| Crystal | Symmetry | Functional | Result |
|---|---|---|---|
| Li$_2$TiN$_2$ | #164 | an optimally tuned hybrid (PBE-based) | calculated excess of the least direct gap over the band gap, by the optimally tuned hybrid 0.66 eV; tuned share of exact exchange at short range 14.4 %; spread of the Wannier function that it's tuned on 1.77 Å² |
| KSiBO$_4$ | #159 | an optimally tuned hybrid (PBE-based) | calculated excess of the least direct gap over the band gap, by the optimally tuned hybrid 0.00 eV; tuned share of exact exchange at short range 36.5 %; spread of the Wannier function that it's tuned on 1.37 Å² |
| lithium zinc antimonide (LiZnSb) | #216 | an optimally tuned hybrid (PBE-based, with a spin-orbit correction) | calculated excess of the least direct gap over the band gap, by the optimally tuned hybrid 0.35 eV |
| LiCuMgS$_2$ | #156 | an optimally tuned hybrid (PBE-based, with a spin-orbit correction) | calculated excess of the least direct gap over the band gap, by the optimally tuned hybrid 0.00 eV |